K2NaInCl6 (No. 14) | r2SCAN+rVV10 | conventional cell volume (20 atoms): 524.6 Å³
CsCl-type ScRu | r²SCAN | unit cell volume: 32.77 Å³ | number of formula units Z: 1 | volume per atom: 16.38 Å³
Ta8AlGaGe2 (No. 89) | PET-OMat-S (machine-learned potential) | unit cell volume: 205.0 Å³ | number of formula units Z: 1 | volume per atom: 17.09 Å³
Sc2S3 (No. 11) | PET-MAD-S 1.6+D3(BJ) (machine-learned potential) | cell volume (Z = 2): 212.7 Å³
ScTa2C3 (No. 71) | r²SCAN | volume of the conventional unit cell (12 atoms): 136.6 Å³
Li4Pb12SiO16 (No. 217) | r²SCAN | volume of the unit cell: 1086 Å³ | number of formula units Z: 2 | volume per atom: 16.46 Å³
hexagonal MoP | optB88-vdW | unit cell volume: 29.62 Å³ | number of formula units Z: 1
NdSeCl (No. 189) | GGA-PBE | unit cell volume: 219.2 Å³ | number of formula units Z: 3